crystal & theory & remark & n(1550 nm) \\
\hline
amorphous Sb$_{47}$Te$_{16}$S$_{37}$ & r²SCAN with HSE06's shift & a learned potential made the glass & 3.666 \\
amorphous Ge18Te47S35 & r²SCAN with HSE06's shift & a learned potential made the glass & 3.481 \\